DFT results

With DFT-r2SCAN, we obtain for CoRh₂Al₄ (P4/mmm, #123) a compression modulus of 159 GPa.